First-principles data

YSn2Ge (yttrium tin germanide) [P4/mmm] / r²SCAN / electrons per atom (filled shells, Y 4d): 2.2 / band centre from the Fermi level (filled shells, Y 4d): -3.13 eV / electrons per atom (filled shells, Sn 5s): 1.5 / band centre from the Fermi level (filled shells, Sn 5s): -7.26 eV / electrons per atom (filled shells, Sn 5p): 2.5 / band centre from the Fermi level (filled shells, Sn 5p): -3.48 eV
Sc8Ge3BiTe4 [R-3m] / r²SCAN / electrons per atom (filled shells, Te 5p): 4.7 / band centre from the Fermi level (filled shells, Te 5p): -3.82 eV
C28H22Cl2N4O8Re2 [P-1] / r2SCAN+rVV10 / electrons per atom (filled shells, C 2p): 2.6 / band centre from the valence band top (filled shells, C 2p): -5.27 eV / electrons per atom (filled shells, O 2p): 4.4 / band centre from the valence band top (filled shells, O 2p): -5.68 eV / electrons per atom (filled shells, Cl 3p): 5.6 / band centre from the valence band top (filled shells, Cl 3p): -1.59 eV
intermetallic Ba2Ni2In3 [C2/m] / r²SCAN / electrons per atom (filled shells, Ba 5p): 5.9 / band centre from the Fermi level (filled shells, Ba 5p): -14.03 eV / electrons per atom (filled shells, Ni 3d): 9.0 / band centre from the Fermi level (filled shells, Ni 3d): -1.39 eV / electrons per atom (filled shells, In 5s): 1.3 / band centre from the Fermi level (filled shells, In 5s): -5.61 eV
CsSr2Cr2F11 (cesium strontium chromium fluoride) [I4/mmm] / r2SCAN+U / electrons per atom (filled shells, Cs 5p): 6.0 / band centre from the valence band top (filled shells, Cs 5p): -5.76 eV / electrons per atom (filled shells, Cr 3d): 3.9 / band centre from the valence band top (filled shells, Cr 3d): -1.98 eV / electrons per atom (filled shells, F 2p): 5.7 / band centre from the valence band top (filled shells, F 2p): -3.53 eV
PbSnCl6 (lead tin chloride) [R-3] / r2SCAN+rVV10 / electrons per atom (filled shells, Pb 6s): 2.0 / band centre from the valence band top (filled shells, Pb 6s): -5.84 eV / electrons per atom (filled shells, Pb 6p): 1.2 / electrons per atom (filled shells, Sn 5s): 1.1 / band centre from the valence band top (filled shells, Sn 5s): -8.11 eV / electrons per atom (filled shells, Sn 5p): 1.8
RbTl2RuF8 (rubidium thallium ruthenium fluoride) [P2/m] / r²SCAN / electrons per atom (filled shells, Ru 4d): 5.2 / band centre from the valence band top (filled shells, Ru 4d): -5.52 eV / electrons per atom (filled shells, F 2p): 5.5 / band centre from the valence band top (filled shells, F 2p): -3.85 eV
Ba3MnTi2O8 (barium manganese titanium oxide) [P-3m1] / r2SCAN+U / electrons per atom (filled shells, Ba 5p): 5.9 / band centre from the valence band top (filled shells, Ba 5p): -11.61 eV / electrons per atom (filled shells, Mn 3d): 5.2 / band centre from the valence band top (filled shells, Mn 3d): -2.13 eV / electrons per atom (filled shells, Ti 3d): 2.1 / band centre from the valence band top (filled shells, Ti 3d): -3.22 eV
SrCuMgF6 (strontium copper magnesium fluoride) [C2/c] / r2SCAN+U / electrons per atom (filled shells, Cu 3d): 9.1 / band centre from the valence band top (filled shells, Cu 3d): -3.03 eV / electrons per atom (filled shells, F 2p): 5.8 / band centre from the valence band top (filled shells, F 2p): -2.97 eV
intermetallic La3AgGa [Cmcm] / r²SCAN / electrons per atom (filled shells, Ga 4s): 1.2 / band centre from the Fermi level (filled shells, Ga 4s): -5.90 eV / electrons per atom (filled shells, Ga 4p): 2.2 / band centre from the Fermi level (filled shells, Ga 4p): -1.31 eV
C10H17Cl5ORuS2 [P-1] / r2SCAN+rVV10 / electrons per atom (filled shells, Ru 4d): 7.0 / band centre from the valence band top (filled shells, Ru 4d): -2.24 eV / electrons per atom (filled shells, H 1s): 0.7 / band centre from the valence band top (filled shells, H 1s): -5.70 eV / electrons per atom (filled shells, C 2p): 2.9 / band centre from the valence band top (filled shells, C 2p): -5.40 eV
intermetallic NiPd12Au6 [R-3] / r²SCAN / electrons per atom (filled shells, Ni 3d): 8.5 / band centre from the Fermi level (filled shells, Ni 3d): -2.62 eV / electrons per atom (filled shells, Pd 4d): 9.4 / band centre from the Fermi level (filled shells, Pd 4d): -2.28 eV / electrons per atom (filled shells, Au 5d): 9.7 / band centre from the Fermi level (filled shells, Au 5d): -4.04 eV
Sc4SnSbN2 [P-6m2] / r²SCAN / electrons per atom (filled shells, Sb 5s): 1.6 / band centre from the Fermi level (filled shells, Sb 5s): -10.15 eV / electrons per atom (filled shells, Sb 5p): 3.6 / band centre from the Fermi level (filled shells, Sb 5p): -3.74 eV / electrons per atom (filled shells, N 2p): 4.2 / band centre from the Fermi level (filled shells, N 2p): -4.38 eV
Rb2Cu2GeCl6 [C2/m] / r2SCAN+rVV10 / electrons per atom (filled shells, Rb 4p): 6.0 / band centre from the valence band top (filled shells, Rb 4p): -10.76 eV / electrons per atom (filled shells, Cu 3d): 9.8 / band centre from the valence band top (filled shells, Cu 3d): -1.10 eV / electrons per atom (filled shells, Ge 4s): 1.9 / band centre from the valence band top (filled shells, Ge 4s): -6.72 eV
intermetallic Ba2Zn15Al2 [R-3m] / r²SCAN / electrons per atom (filled shells, Ba 5p): 6.0 / band centre from the Fermi level (filled shells, Ba 5p): -13.18 eV / electrons per atom (filled shells, Zn 3d): 10 / band centre from the Fermi level (filled shells, Zn 3d): -7.63 eV / electrons per atom (filled shells, Al 3p): 3.3 / band centre from the Fermi level (filled shells, Al 3p): -3.65 eV
Li2CuP [P63/mmc] / r²SCAN / electrons per atom (filled shells, Cu 3d): 9.8 / band centre from the Fermi level (filled shells, Cu 3d): -3.49 eV / electrons per atom (filled shells, P 3p): 4.7 / band centre from the Fermi level (filled shells, P 3p): -3.75 eV